First-principles data

HfPd2Si2 [I4/mmm], neutral Si antisite on the Pd site (Si_Pd), pure-element reservoirs, 25-atom supercell; r2SCAN; defect formation energy: 1.8 eV